Calculated properties

In the lab, VB2 (P6/mmm) at ambient pressure shows a Debye temperature of 880 K.
Q: What does PET-OMAD-S (machine-learned potential) give for AlB2-type VB2 (space group P6/mmm) (at 15 GPa)?
A: The elastic constant C44 is 269.9 GPa, the Poisson's ratio (Hill average) is 0.179, the longitudinal speed of sound in a polycrystal is 10.92 km/s, the transverse speed of sound in a polycrystal is 6.830 km/s and the elastic Debye temperature is 1156 K.

Task: estimate the r2SCAN meta-GGA result for hexagonal ordered MoAs₀.₅P₀.₅ (space group No. 187).
Answer: elastic constant C13 150.4 GPa, elastic constant C33 458.9 GPa, elastic constant C44 165.6 GPa, Poisson's ratio (Hill average) 0.245, longitudinal speed of sound in a polycrystal 6.899 km/s and transverse speed of sound in a polycrystal 4.010 km/s